DFT results

- CrFe intermetallic (P4/nmm): DFT-r2SCAN unscreened free-electron (Drude) plasma energy 3.71 eV, minimum unscreened ħω_p over polarizations 2.93 eV, energy of the lowest-lying plasmon 16.21 eV, solar energy absorption of an opaque layer 41 %, light transmittance τv of a 10 nm layer 16 %, width of the photon-energy range with hyperbolic dispersion 0.00 eV
- calcium tin germanide (Ca2SnGe2) (P4/mbm): DFT-r2SCAN CIELAB lightness L* 79, color coordinate a* -5, CIELAB b* 4, C* 6
- rhombohedral Sb2Se3, holes: HSE06+SOC S at carrier concentration 1e+18 cm⁻³ and T = 300 K 266 μV/K, S at carrier concentration 1e+19 cm⁻³ and T = 300 K 124 μV/K, S at carrier concentration 1e+20 cm⁻³ and T = 300 K 103 μV/K
- Tl2OsI2Br4 (C2/m): r²SCAN+rVV10 net spin moment 0.0 Bohr magnetons per atom
- CaAuGa intermetallic (Pnma): DFT-r2SCAN (remark: metallic, and in good metals electrons carry most of the heat) bulk modulus divided by modulus of rigidity 2.46, longitudinal sound velocity 3.72 km s⁻¹, transverse wave speed cT 1.91 km s⁻¹, Debye-averaged speed of sound 2.14 km s⁻¹, θD 230 K, minimum lattice contribution to the thermal conductivity 0.55 W/(m·K)
- ordered AuIn0.8Al0.2 (P1): DFT-r2SCAN gold 5d occupation number per atom 9.6, normalized first moment of the occupied Au 5d projected density of states about EF -4.98 eV, indium 5s occupation number per atom 1.3, normalized first moment of the occupied In 5s projected density of states about EF -5.28 eV, indium 5p occupation number per atom 2.0, normalized first moment of the occupied In 5p projected density of states about EF -3.73 eV
- a-SiO2/Sn interface: r²SCAN with HSE06 band edges (remark: a learned potential made the glass; doubtful) p-type Schottky barrier height 5.105 eV
- Y12Co6Ni intermetallic (Im-3): r²SCAN+SOC Y orbital moment for magnetization along the a axis -0.004 μ_B, Co orbital moment for magnetization along the a axis 0.043 μ_B, Ni orbital moment for magnetization along the a axis 0.034 μ_B
- Mn3CoRu5Bi3 intermetallic (Imm2): MACE-MPA-0 (machine-learned potential) heat of formation 0.2 eV per atom
- CaIrSn2 intermetallic (Cmcm): PBEsol+SOC a-axis resistivity at 300 K 19 μΩ cm, b-axis resistivity at 300 K 41 μΩ cm, resistivity parallel to c at 300 K 32 μΩ cm
- monoclinic wolframite ScNbO4, Mo(Nb) center, 1/4 substitution: r²SCAN+rVV10 total spin moment per cell 1 μ_B, maximum local spin moment 0.533 μ_B
- Y2AsS (R-3m), (10-14) surface plane: DFT-r2SCAN surface energy γ 0.7 J/m2
- Sc3Hf2Zr3 intermetallic (Immm): DFT-r2SCAN unscreened free-electron (Drude) plasma energy 3.49 eV, minimum unscreened ħω_p over polarizations 3.04 eV, energy of the lowest-lying plasmon 15.50 eV, negative of the ratio of the real to the imaginary part of the permittivity at 633 nm 0.46, solar energy absorption of an opaque layer 38 %, light transmittance τv of a 10 nm layer 32 %
- beta-Si3N4, Ge(Si)-Ge(Si): DFT-HSE06 (remark: Ge_Si–Ge_Si(-4) has rearranged away from the named sites; Ge_Si–Ge_Si(-4) may not be converged; some electrons of Ge_Si–Ge_Si(-4) may be the host's own) Eb (Ge(Si) (q = -2) + Ge(Si) (q = -2) → (Ge(Si)-Ge(Si)) (q = -4), isolated defects minus complex) -1.47 eV
- Sc6SiS5 (C2/m), Ge(Si) center, 1/4 substitution: DFT (LDA) DOS near EF (about ±0.4 eV) 0.449 states/eV per atom
- DyPtF7 (P21/c): DFT-HSE06 (remark: 4f levels left out) calculated Eg (direct) 4.63 eV, calculated electronic band gap Eg with SOC included 4.43 eV, calculated minimum direct band gap with spin-orbit coupling 4.43 eV